compound; symmetry; case; functional; result
Sr3AsCl3; Pm-3m; -; DFT-r2SCAN; calculated bandgap energy 2.00 eV
W2S3Te; Pmn21; sheet, 2 layers; PET-OMAD-S+D3(BJ) (machine-learned potential); energy of cleavage 0.96 J/m²